Computed values

Ga₄NiPdY₂ (space group Amm2, no. 38) / r²SCAN / energy above hull 21 meV/atom / cohesive energy 4.31 eV/atom / states at Fermi level 0.39 per eV per atom / unenhanced Sommerfeld coefficient 7.28 mJ/(mol K²) / density 7.28 g/cm³
La₅RuZn₂ (space group Pbam, no. 55) / r²SCAN / energy above hull 23 meV/atom / cohesive energy 3.89 eV/atom / states at Fermi level 1.01 per eV per atom / unenhanced Sommerfeld coefficient 19.04 mJ/(mol K²) / density 6.57 g/cm³
AlIn₄Sb₅ (space group I4̄m2, no. 119) / GGA-PBEsol / lowest optical phonon at the zone centre (negative if imaginary) 26.52 cm⁻¹ / mean linear thermal expansion coefficient at 300 K 3.593 10⁻⁶/K / mean Grüneisen parameter at 300 K 0.405 / heat capacity at constant pressure at 300 K 239.6 J/(mol K) / entropy at 298.15 K 429.8 J/(mol K)
K₂O₆PV (space group P2₁/c, no. 14) / r²SCAN / vibrational entropy (50 K) 29 J/(mol K) / vibrational entropy (100 K) 79 J/(mol K) / vibrational entropy (200 K) 164 J/(mol K) / vibrational entropy (298 K) 229 J/(mol K) / vibrational entropy (600 K) 371 J/(mol K) / vibrational entropy (1000 K) 489 J/(mol K)
AgAl₄Zn (space group C2/m, no. 12) / r²SCAN / energy above hull 26 meV/atom / cohesive energy 3.11 eV/atom / states at Fermi level 0.33 per eV per atom / unenhanced Sommerfeld coefficient 4.62 mJ/(mol K²) / density 4.89 g/cm³
GeNi₃Pd₂Si₃ (space group Amm2, no. 38), (010)-oriented surface, thickness t = 5.4 Å / PBEsol+DMFT / electronic heat capacity coefficient γ 16.776 mJ/(mol K²)
CoLiPbZr (space group P4₂22, no. 93) / PBEsol+DMFT / electronic heat capacity coefficient γ 14.252 mJ/(mol K²)
amorphous Ti₃Ca₂ / r²SCAN (remark: a learned potential made the glass; the alloy has partly unmixed) / vibrational entropy at 300 K 4.29 k_B per atom / zero-point energy 29.2 meV/atom
Hf₃P₄Ti (space group P3m1, no. 156) / PBEsol+DMFT / electronic heat capacity coefficient γ 5.408 mJ/(mol K²)
CaF2-type CoSi₂ / PBEsol+DMFT / electronic heat capacity coefficient γ 2.601 mJ/(mol K²); vs observed: Sommerfeld coefficient = 3.69 mJ/(mol K²) (low-temperature specific heat)
Bi₃La₆Sb₂Te (space group C2/m, no. 12) / r²SCAN+rVV10 / energy above hull 4 meV/atom / cohesive energy 4.92 eV/atom / states at Fermi level 0.24 per eV per atom / unenhanced Sommerfeld coefficient 6.7 mJ/(mol K²) / density 7.16 g/cm³ / formation energy with spin-orbit coupling -1.484 eV/atom
GaNiZn (space group Amm2, no. 38) / PBEsol+DMFT / electronic heat capacity coefficient γ 2.862 mJ/(mol K²)
B₂LaRu₂, (010)-oriented film, ≈9-Å-thick layer / PBEsol+DMFT / electronic heat capacity coefficient γ 5.955 mJ/(mol K²)
AlLa₂Ni₄Si₃ (space group P4̄m2, no. 115) / r²SCAN / energy above hull 15 meV/atom / cohesive energy 5.14 eV/atom / states at Fermi level 0.68 per eV per atom / unenhanced Sommerfeld coefficient 16.0 mJ/(mol K²) / density 6.33 g/cm³
B₂InY₂ (space group Cmmm, no. 65) / r²SCAN / energy above hull 56 meV/atom / cohesive energy 5.19 eV/atom / states at Fermi level 0.52 per eV per atom / unenhanced Sommerfeld coefficient 6.10 mJ/(mol K²) / density 5.67 g/cm³
Rh₆Sb₃SiSr (space group P6̄m2, no. 187) / r²SCAN / energy above hull 0.0 meV/atom / cohesive energy 4.94 eV/atom / states at Fermi level 0.36 per eV per atom / unenhanced Sommerfeld coefficient 9.3 mJ/(mol K²) / density 9.54 g/cm³ / formation energy with spin-orbit coupling -0.687 eV/atom
C₂ZnZr₃ (space group P6₃/mmc, no. 194) / r²SCAN / energy above hull 65 meV/atom / cohesive energy 6.38 eV/atom / states at Fermi level 0.41 per eV per atom / unenhanced Sommerfeld coefficient 5.76 mJ/(mol K²) / density 6.36 g/cm³
CoHfIn₅ (space group P4/mmm, no. 123) / r²SCAN / cohesive energy 3.37 eV/atom / states at Fermi level 0.40 per eV per atom / unenhanced Sommerfeld coefficient 6.58 mJ/(mol K²) / density 9.31 g/cm³ / formation energy with spin-orbit coupling -0.074 eV/atom
OSn₂Ti₆ (space group P3̄m1, no. 164) / PBEsol+DMFT / electronic heat capacity coefficient γ 29.502 mJ/(mol K²)
MgGa2 (space group Cmmm) / r²SCAN / energy above hull 83 meV/atom / cohesive energy 2.53 eV/atom / states at Fermi level 0.33 per eV per atom / unenhanced Sommerfeld coefficient 2.31 mJ/(mol K²) / density 5.02 g/cm³
CGaTaTi (space group P3̄m1, no. 164) / PBEsol+DMFT / electronic heat capacity coefficient γ 3.108 mJ/(mol K²)
Ag₃CaGa₂ (space group Cmmm, no. 65) / r²SCAN / energy above hull 47 meV/atom / cohesive energy 2.98 eV/atom / states at Fermi level 0.33 per eV per atom / unenhanced Sommerfeld coefficient 4.74 mJ/(mol K²) / density 7.15 g/cm³
AuBaGaPdSn (space group P4/nmm, no. 129) / r²SCAN / energy above hull 57 meV/atom / cohesive energy 3.82 eV/atom / states at Fermi level 0.33 per eV per atom / unenhanced Sommerfeld coefficient 3.95 mJ/(mol K²) / density 8.86 g/cm³ / formation energy with spin-orbit coupling -0.695 eV/atom
Ga₅MnSc₆ (space group Immm, no. 71) / r²SCAN / energy above hull 65 meV/atom / cohesive energy 4.02 eV/atom / states at Fermi level 0.67 per eV per atom / unenhanced Sommerfeld coefficient 19.0 mJ/(mol K²) / density 4.97 g/cm³
AuGa₂ / r²SCAN / volume change on forming from the elements 1.47 % / heat of formation -65.1 kJ/mol / energy above competing phases -23.1 kJ/mol / Young's modulus 52.1 GPa / bulk modulus 87 GPa / shear modulus 19 GPa
NiPdSn (space group P6̄2m, no. 189) / PBEsol+DMFT / electronic heat capacity coefficient γ 2.664 mJ/(mol K²)
Cs2Pd3S4 (space group Fmmm) / r²SCAN, harmonic, at constant volume / harmonic heat capacity at 298 K by r2SCAN 207.9 J/(mol K)
C14 TaV₂ / r²SCAN / energy above hull 0.0 meV/atom / cohesive energy 5.90 eV/atom / states at Fermi level 0.75 per eV per atom / unenhanced Sommerfeld coefficient 5.31 mJ/(mol K²) / density 10.5 g/cm³ / formation energy with spin-orbit coupling -0.140 eV/atom
MoMnPt2 (space group P4/mmm) / r²SCAN / energy above hull 40 meV/atom / cohesive energy 5.57 eV/atom / states at Fermi level 0.38 per eV per atom / unenhanced Sommerfeld coefficient 3.60 mJ/(mol K²) / density 15.03 g/cm³ / formation energy with spin-orbit coupling -0.501 eV/atom
Ho5Co2Bi (space group I4/mcm) / r²SCAN / energy above hull 51 meV/atom / states at Fermi level 0.59 per eV per atom / unenhanced Sommerfeld coefficient 11.04 mJ/(mol K²) / density 9.85 g/cm³ / net moment without 4f moments 0.00 μB per formula unit / formation energy with spin-orbit coupling -0.341 eV/atom
CuGe₆Tb₂ (space group Amm2, no. 38) / r²SCAN / energy above hull 56 meV/atom / states at Fermi level 0.21 per eV per atom / unenhanced Sommerfeld coefficient 4.41 mJ/(mol K²) / density 7.76 g/cm³
CrMn₈VZr₆ (space group I4/mmm, no. 139) / PBEsol+DMFT / electronic heat capacity coefficient γ 51.15 mJ/(mol K²)